Computed values

Crystal  Space group  System  Functional  Result
MoCo2  Immm  +2% biaxial strain in the (001) plane  PBEsol+DMFT  largest lasting moment of a d shell in the paramagnet 0.443 μB; largest instantaneous moment of a d shell 1.778 μB; mass enhancement of the quasiparticles 1.727
FeCoPd4Si10  C2/m  -  PBEsol+DMFT  largest lasting moment of a d shell in the paramagnet 0.357 μB; largest instantaneous moment of a d shell 1.705 μB; mass enhancement of the quasiparticles 1.192
MoPtAl  Cmmm  -  PBEsol+DMFT  largest lasting moment of a d shell in the paramagnet 0.124 μB; largest instantaneous moment of a d shell 1.764 μB; mass enhancement of the quasiparticles 1.099
LaNiO3  Imma  magnesium on the nickel site (Mg_Ni), 1/8 substitution  PBEsol+DMFT  largest lasting moment of a d shell in the paramagnet 1.532 μB; largest instantaneous moment of a d shell 1.706 μB